DFT results

When B6Nb8Si3W7 in I4/mcm is calculated with r²SCAN, the volume of the unit cell is 1285 Å³ and the number of formula units Z is 4.
We ran optB88-vdW on GaAlN2 in P3m1 and found that its unit-cell volume is 45.21 Å³ and its number of formula units Z is 1.
We ran GGA-PBEsol on the Ta-Cu-Al compound TaCu2Al in P4mm and found that its volume of the conventional unit cell is 54.79 Å³, its number of atoms in the cell is 4 and its volume per atom is 13.70 Å³.
When the lead magnesium sulfide PbMgS2 in R3m is calculated with LDA, the conventional cell volume (hexagonal axes) is 322.9 Å³, the number of atoms in the cell is 12 and the volume per atom is 26.91 Å³.
When the lanthanum gold selenide LaAuSe2 in Pnnm is calculated with r²SCAN, the unit cell volume is 230.0 Å³ and the number of atoms in the cell is 8.
When the Pu-Ga compound PuGa3 in Pm-3m is calculated with HSE, the unit cell volume is 76.85 Å³ and the number of formula units Z is 1.
We ran r²SCANh on C16Hf7N32Pb in C2 and found that its cell volume V is 1798 Å³, its number of formula units Z is 2 and its volume per atom is 16.05 Å³.
When the scandium selenide ScSe3 in P21/m is calculated with optB86b-vdW, the unit cell volume is 185.2 Å³ and the number of atoms in the cell is 8.